DFT results

With r²SCAN, we obtain for Cs₂Cd₃S₄ [No. 72] a cell volume (36 atoms) of 1076 Å³.

With r²SCAN, we obtain for TaNb₂N₃ [No. 71] a unit cell volume (Z = 2) of 129.1 Å³ and a volume per atom of 10.76 Å³.

Calculations on LaIr2AsSi [I4mm] with WC yield a conventional cell volume of 177.5 Å³, a number of formula units Z of 2 and a volume per atom of 17.75 Å³.

With r2SCAN+D4, we obtain for ordered Ba₀.₅Ca₀.₅As [No. 187] a conventional cell volume of 125.0 Å³ and a number of atoms in the cell of 4.

Calculations on Mg₂PbSe₂Te [No. 36] with PET-MAD-S 1.6 (machine-learned potential) (remark: doubtful: it relaxed to a cell whose proportions differ from the given one's by over 8%) yield a unit-cell volume of 756.9 Å³, a number of atoms in the cell of 24 and a volume per atom of 31.54 Å³.

With HSE06, we obtain for B1 PbSe a conventional cell volume (Z = 4) of 235.1 Å³.

With r²SCAN, we obtain for BaCoS₂ [No. 63] a unit cell volume (16 atoms) of 380.2 Å³ and a volume per atom of 23.76 Å³.

With PBE, we obtain for Ge₂N₂O [No. 36] a unit cell volume (20 atoms) of 285.7 Å³ and a volume per atom of 14.29 Å³.